We ran RPA, on RPBE's structures on a (0001)-oriented ZrCl surface (R-3m, #166) (sites: 1) and found that its RPA adsorption energy of OOH is 4.71 eV.